DFT results

| formula | symmetry | method | result |
|---|---|---|---|
| TiNiSi-type LaPtSn | No. 62 | DFT (r2SCAN) | conventional cell volume 290.4 Å³; number of atoms in the cell 12 |
| Co2HfS8Zr2 | No. 12 | DFT (PBEsol) | cell volume V (26 atoms) 459.0 Å³ |
| Ca8Al2Ge | Immm | DFT (r2SCAN) | volume of the unit cell (22 atoms) 678.7 Å³ |
| Li4Sn | No. 166 | DFT (r2SCAN) | conventional cell volume (hexagonal axes) 550.5 Å³; number of atoms in the cell 30; volume per atom 18.35 Å³ |
| CsF6K2V | No. 14 | r2SCAN+U | unit-cell volume 368.4 Å³; number of atoms in the cell 20 |
| K3NbSe9Ta2 | No. 123 | MACE-MPA-0 (machine-learned potential) | unit cell volume 403.8 Å³; number of atoms in the cell 15; volume per atom 26.92 Å³ |
| A15 Ta3Si | Pm-3n | DFT (PBE) | cell volume V (8 atoms) 134.7 Å³ |
| C3Hf2Nb | No. 164 | PET-OMat-S (machine-learned potential) | cell volume V (6 atoms) 72.70 Å³ |
| Cu4NbTi4W3 | No. 2 | DFT (r2SCAN) | unit-cell volume (24 atoms) 354.8 Å³; volume per atom 14.78 Å³ |
| HfMg2Tl | No. 123 | DFT (r2SCAN) | cell volume V 84.72 Å³; number of formula units Z 1 |
| AuFrS | No. 63 | DFT (PBEsol) | unit cell volume (12 atoms) 454.3 Å³; volume per atom 37.86 Å³ |
| DyLiS2 | No. 166 | DFT (PBEsol) | volume of the conventional unit cell (hexagonal axes) 235.3 Å³; number of formula units Z 3; volume per atom 19.61 Å³ |